RbPb2MoF8 (P2/m, #10); r2SCAN+U; average electron effective mass: 0.87 m0
C8H14F3PS (P-1, #2); r2SCAN+rVV10; average electron effective mass: 10.00 m0
K2Ge2F4ICl (Pm, #6); PBEsol (remark: doubtful); average electron effective mass: 0.47 m0
C5H4N2O2 (P2_1/m, #11), -1% uniaxial strain parallel to [010]; optB88-vdW (remark: doubtful); average electron effective mass: 3.26 m0
C4H12Si (Pnma, #62); r2SCAN+rVV10; average electron effective mass: 0.60 m0
ordered Mg0.8Hg0.2O (I4/m, #87); mBEEF; average electron effective mass: 0.33 m0
Fe2PdBr6Cl2 (P-3, #147); r2SCAN+U+rVV10; average electron effective mass: 2.50 m0
Ba2MgZrS5 (Cmc2_1, #36); r2SCAN+rVV10; average electron effective mass: 0.66 m0
Ra2BiAt (R-3m, #166); r2SCAN+rVV10; average electron effective mass: 0.15 m0
NaScSn2O6 (P4/mmm, #123); r2SCAN+rVV10; average electron effective mass: 0.35 m0
NaAgMgSiTe4 (I-4, #82); PBEsol (remark: doubtful); average electron effective mass: 0.68 m0
RbFeBr3 (P-1, #2); r2SCAN+U+rVV10; average electron effective mass: 34.00 m0